Calculated properties

crystal; space group; theory; result
FeP2TeO8; P-1; r²SCAN+U; "C45 -4.5 GPa; C46 -3.1 GPa; C56 -1.5 GPa"
Ca3Fe2Zr2SiO12; I41/acd; r²SCAN+U; "C11 231 GPa; C12 69.9 GPa; C13 78.9 GPa; C33 232 GPa; C44 59.6 GPa; C66 52.6 GPa"
C17H22N2O2; P1; r²SCAN+rVV10; "C44 5.0 GPa; C55 9.7 GPa; C66 9.2 GPa; C14 -1.7 GPa; C15 -0.9 GPa; C16 -1.5 GPa"
K2PdS8O26; P-1; r2SCAN; "C24 -0.9 GPa; C25 -0.2 GPa; C26 -0.7 GPa; C34 2.1 GPa; C35 2.1 GPa; C36 3.1 GPa"
HoHP4O12; P2_1/c; r2SCAN; "C44 22.4 GPa; C55 32.1 GPa; C66 40.3 GPa; C15 13.1 GPa; C25 2.7 GPa; C35 9.3 GPa"
La2GeSe; P4/mmm; r²SCAN+rVV10; "C11 108 GPa; C12 66.6 GPa; C13 20.8 GPa; C33 169 GPa; C44 28.2 GPa; C66 64.6 GPa"
AgSb(PO4)2; P-3; r2SCAN; C15 0.3 GPa
AgBS2; P21; r2SCAN; C46 -1.8 GPa
Sr2PtIrN2; Pmmm; r2SCAN; "C11 389 GPa; C12 57.6 GPa; C13 43.6 GPa; C22 313 GPa; C23 56.6 GPa; C33 126 GPa"
Mg2In2Bi; P-1; r²SCAN+rVV10; "C11 68.7 GPa; C12 39.1 GPa; C13 36.5 GPa; C22 55.8 GPa; C23 46.2 GPa; C33 46.9 GPa"
Sc8PtZn2; C2/m; r2SCAN; "C44 50.5 GPa; C55 8.3 GPa; C66 45.5 GPa; C15 -6.6 GPa; C25 0.4 GPa; C35 -0.5 GPa"
C3H14FGe2InN2O7; P-1; r²SCAN+rVV10; "C11 89.3 GPa; C12 23.2 GPa; C13 18.0 GPa; C22 47.7 GPa; C23 17.7 GPa; C33 32.0 GPa"
LaAg2In2; I4/mmm; r2SCAN; "C11 93.9 GPa; C12 47.9 GPa; C13 65.5 GPa; C33 96.7 GPa; C44 30.2 GPa; C66 25.1 GPa"
BaAu2As4; Fddd; r²SCAN+rVV10; "C44 4.7 GPa; C55 7.7 GPa; C66 42.5 GPa"
CrRh2Pt8; C2/m; r2SCAN; C46 3.7 GPa
Ca2Rh3Ir2B4; Fmmm; r2SCAN; "C11 387 GPa; C12 91.5 GPa; C13 101 GPa; C22 258 GPa; C23 128 GPa; C33 393 GPa"
Y2PtGa3; Cm; r2SCAN; "C11 174 GPa; C12 67.7 GPa; C13 48.5 GPa; C22 167 GPa; C23 82.6 GPa; C33 156 GPa"
Y2Zr3Si4; P2_1/c; r2SCAN; "C44 74.4 GPa; C55 71.1 GPa; C66 93.6 GPa; C15 2.5 GPa; C25 -0.1 GPa; C35 -14.6 GPa"
SrSn5Se6; C2/m; r²SCAN+rVV10; "C44 42.3 GPa; C55 42.1 GPa; C66 24.7 GPa; C15 -14.9 GPa; C25 24.9 GPa; C35 4.9 GPa"
Ti5GaAl2; I4/mmm; r2SCAN; "C11 176 GPa; C12 88.3 GPa; C13 101 GPa; C33 154 GPa; C44 105 GPa; C66 91.8 GPa"
Co2Rh; Cm; r2SCAN; C46 3.6 GPa
BaRhPdSn2; P4/nmm; r2SCAN; "C11 124 GPa; C12 51.9 GPa; C13 67.1 GPa; C33 96.2 GPa; C44 39.3 GPa; C66 31.5 GPa"
Ti6SiN4; Cmcm; r2SCAN; "C44 132 GPa; C55 161 GPa; C66 180 GPa"
AuGa2Te4; P-42m; r²SCAN+rVV10; "C11 52.3 GPa; C12 40.1 GPa; C13 29.8 GPa; C33 56.2 GPa; C44 18.6 GPa; C66 14.6 GPa"
BaLa3Ti4O12; P1; r²SCAN+U; "C44 86.3 GPa; C55 65.2 GPa; C66 82.3 GPa; C14 -2.0 GPa; C15 -0.9 GPa; C16 -6.3 GPa"
Y2Ir2ZnAl; Ibam; r2SCAN; "C11 154 GPa; C12 103 GPa; C13 95.2 GPa; C22 162 GPa; C23 103 GPa; C33 153 GPa"
YMgCo2Ge2; P-3m1; r2SCAN; "C11 223 GPa; C12 66.4 GPa; C13 46.1 GPa; C33 179 GPa; C44 62.5 GPa; C14 30.2 GPa"
Lu3Cu4Si4; Immm; r2SCAN; "C44 86.6 GPa; C55 84.7 GPa; C66 109 GPa"
Sr2CuIn3; Cm; r2SCAN; "C44 31.4 GPa; C55 19.3 GPa; C66 27.7 GPa; C15 -2.0 GPa; C25 6.5 GPa; C35 -3.2 GPa"
C10H10Br4MnN2; C2/c; r²SCAN+rVV10; C46 -0.3 GPa
Mn2ZnN; C2/m; r2SCAN; "C44 73.3 GPa; C55 75.8 GPa; C66 75.0 GPa; C15 -25.1 GPa; C25 18.3 GPa; C35 -10.0 GPa"
Ca2Mo3O8; P-1; r²SCAN+U; "C45 -3.2 GPa; C46 7.5 GPa; C56 1.6 GPa"